[DFT-r2SCAN] FeHfTe (F-43m): volumetric mass density = 11.03 g/cc, energy relative to competing phases = 282 meV/atom, E_coh = 4.77 eV/atom
[DFT-r2SCAN] KFeAs2 (Cm): volumetric mass density = 4.19 g/cc, E_coh = 3.18 eV/atom, DOS at the Fermi level = 0.21 per eV per atom
[DFT-r2SCAN] K₂SiP₂ (Ibam): volumetric mass density = 2.06 g/cc, E_coh = 3.24 eV/atom
[DFT-r2SCAN] Ba2Cu3P4 (Ibam): volumetric mass density = 5.47 g/cc, energy relative to competing phases = -27 meV/atom, E_coh = 3.99 eV/atom, DOS at the Fermi level = 0.28 per eV per atom
[DFT-r2SCAN] MnPdCuSn (R-3m): volumetric mass density = 9.09 g/cc, E_coh = 3.89 eV/atom, DOS at the Fermi level = 0.34 per eV per atom
[vdW-DF3-opt2] Bi₂CdZnO₆ (R3): volumetric mass density = 8.30 g/cc, energy relative to competing phases = 47 meV/atom
[DFT-r2SCAN] KCoS2 (C2/c): volumetric mass density = 2.80 g/cc, E_coh = 3.69 eV/atom
[DFT-PBE] NiCl₂ (Fd-3m): volumetric mass density = 3.47 g/cc, energy relative to competing phases = 11 meV/atom, E_coh = 3.20 eV/atom; vs experiment: NiCl2 (R-3m): density 3.55 g/cm³, cohesive energy 3.33 eV per atom
[DFT-r2SCAN] PrN2 (C2/c): volumetric mass density = 6.50 g/cc, DOS at the Fermi level = 0.457 per eV per atom
[DFT-r2SCAN] anti-PbO-type CoSe: volumetric mass density = 5.75 g/cc, energy relative to competing phases = 86 meV/atom, E_coh = 3.84 eV/atom, DOS at the Fermi level = 0.47 per eV per atom; vs experiment: CoSe (P63/mmc): cohesive energy 721 kJ/mol (heats of formation); CoSe (hexagonal, P63/mmc): density 7.65 g/cm³ (298 K)
[r²SCAN+rVV10] Nb₄C₂PCl₂ (R3m): volumetric mass density = 6.09 g/cc, E_coh = 6.46 eV/atom, DOS at the Fermi level = 0.34 per eV per atom
[r²SCAN+D4] Zr2Te5S (Pm): volumetric mass density = 6.09 g/cc, energy relative to competing phases = 63 meV/atom, DOS at the Fermi level = 0.15 per eV per atom
[DFT-r2SCAN] tetragonal MnCuAs (P4/nmm): volumetric mass density = 7.09 g/cc, energy relative to competing phases = 54 meV/atom, E_coh = 3.57 eV/atom, DOS at the Fermi level = 0.13 per eV per atom
[r²SCAN+rVV10] KNa(N₃)₂ (C2/m): volumetric mass density = 1.91 g/cc, energy relative to competing phases = 35 meV/atom, E_coh = 4.03 eV/atom
[r²SCAN+rVV10] Bi₃InSe₆ (R3m): volumetric mass density = 7.18 g/cc, energy relative to competing phases = 4 meV/atom, E_coh = 3.14 eV/atom
[DFT-r2SCAN] Cu2BeO3 (I-4m2): volumetric mass density = 5.46 g/cc, E_coh = 4.82 eV/atom
[DFT-r2SCAN] ReO(CN) (P31m): volumetric mass density = 7.41 g/cc, energy relative to competing phases = 356 meV/atom, E_coh = 5.98 eV/atom, DOS at the Fermi level = 0.28 per eV per atom
[DFT-r2SCAN] Rb2KCu3P2 (R-3m): volumetric mass density = 3.81 g/cc, energy relative to competing phases = 23 meV/atom, E_coh = 2.97 eV/atom
[DFT-r2SCAN] Ca₂IrH₅ (P4/nmm): volumetric mass density = 4.90 g/cc, energy relative to competing phases = -58 meV/atom, E_coh = 3.59 eV/atom; vs experiment: Ca2IrH5 (fluorite-type metal lattice, Fm-3m): density 4.8 g/cm³
[DFT-r2SCAN] ankerite (CaFe(CO₃)₂): volumetric mass density = 3.29 g/cc, energy relative to competing phases = 12 meV/atom, E_coh = 5.84 eV/atom
[DFT-r2SCAN] CsRbTaSbO6 (C2/m): volumetric mass density = 5.99 g/cc, E_coh = 5.20 eV/atom
[DFT-r2SCAN] NaCa3Rh3H12 (R-3m): volumetric mass density = 3.35 g/cc, energy relative to competing phases = 857 meV/atom, E_coh = 2.48 eV/atom, DOS at the Fermi level = 0.24 per eV per atom
[DFT-r2SCAN] Ac2Cu2O5 (Pbam): volumetric mass density = 9.20 g/cc, energy relative to competing phases = -16 meV/atom, E_coh = 5.60 eV/atom
[DFT-r2SCAN] TaCoGe (F-43m): volumetric mass density = 11.43 g/cc, energy relative to competing phases = -210 meV/atom, E_coh = 5.99 eV/atom